Calculated properties

When Ia-3 Gd2O3(110) on F-43m InP(110) is calculated with r2SCAN+rVV10, the work of separation is 0.770 J/m2, the shortest nearest-neighbour distance across the interface is 2.13 Å and the interface dipole potential step ΔV is -1.90 eV.
When a (110)-oriented surface of inverse perovskite potassium auride oxide (terminated by a half-occupied layer of K, with KAuO beneath) is calculated with r2SCAN+rVV10 (remark: The ionisation energy lies outside the usual range, so it may be wrong), the perpendicular relaxation of the outermost potassium atoms away from the slab's central plane is -0.49 Å.
We ran r2SCAN+rVV10 on BaAs (P-62m, hexagonal) (for T = 300 K) and found that its lattice thermal conductivity (k<sub>L</sub>) is 2.3 W m-1 K-1, its isotopically pure lattice thermal conductivity is 2.3 W m-1 K-1, its lattice contribution to the thermal conductivity with 100 nm grains is 1.7 W m-1 K-1, its lattice thermal diffusivity is 2.0 mm²/s, its isochoric heat capacity Cv is 1.13 MJ/(m³ K) and its mode-heat-capacity-weighted average anharmonic linewidth as a percentage of frequency is 1.7.
We ran r2SCAN+rVV10 on BaHgSn<sub>2</sub> (Cmcm, orthorhombic) and found that its shear modulus G is 19 GPa and its Young's modulus is 47 GPa.
When MgSc2Hf (P4/mmm) is calculated with DFT-PBEsol, the bulk modulus B is 62 GPa.
We ran Boltzmann equation in the hybrid HSE06 on InGa<sub>3</sub>As<sub>4</sub> (P-43m, cubic) (temperature: 300) and found that its HSE06 lattice thermal conductivity κ<sub>lat</sub> at 300 K, averaged over x, y and z is 25.3 W m-1 K-1, its κ<sub>L</sub> along the lowest-κ direction at 300 K (HSE06, BTE) is 25.30 W m-1 K-1, its lattice thermal conductivity anisotropy ratio κ<sub>max</sub>/κ<sub>min</sub> at 300 K (BTE, HSE06) is 1.00, its mean relative phonon linewidth at 300 K (BTE, HSE06) is 0.62 % and its off-diagonal fraction κ<sub>OD</sub>/κ<sub>L</sub> at 300 K from phonon Boltzmann transport at the HSE06 level is 0.65 %.
When SrPdAuGe2 (I-4m2) is calculated with DFT (r2SCAN), the interband ε<sub>2</sub> at 3 eV is 11 and the interband ε<sub>2</sub> at 5 eV is 5.8.
When NbP<sub>2</sub>S<sub>8</sub> (P-4n2, tetragonal) is calculated with DFT (r2SCAN), the bulk modulus B is 15 GPa.